Computed values

When FrLiZnPo2 in I-4m2 is calculated with HSE06, the volume of the unit cell (10 atoms) is 349.5 Å³ and the volume per atom is 34.95 Å³.
We ran PBEsol on BaSrHf2O6 in Pmm2 and found that its volume of the unit cell is 141.2 Å³, its number of formula units Z is 1 and its volume per atom is 14.12 Å³.